Simulation summary

Conduction electrons in triclinic C16H8Cl2Cu2N4O2 [P-1] was studied in r²SCAN+SOC (remark: The undoped crystal's own electrons and holes change the coefficient by 10 μV/K or more up to 10¹⁹ per cm³ at 300 K, up to 10²⁰ at 600 K and up to 10²¹ at 900 K, and the second set's often at heavier doping and lower temperature too. Those values, of which some even have their sign reversed, hang on the gap, and on giving electrons and holes the same relaxation time. r2SCAN usually makes a gap too narrow. HSE06 gives these bands a gap of 0.80 eV; The electrons are so heavy that they may hop rather than move in bands, which the calculation assumes), where its S (600 K, doping 1e+18 cm⁻³) equals 94 μV K⁻¹, its S (600 K, doping 1e+19 cm⁻³) equals 82 μV K⁻¹, its S (600 K, doping 1e+20 cm⁻³) equals -26 μV K⁻¹ and its S (600 K, doping 1e+21 cm⁻³) equals -95 μV K⁻¹.